r2SCAN+rVV10 predicts that trigonal Be3TeSe2 (space group No. 156) has a total magnetic moment of 0.00 μB/formula unit.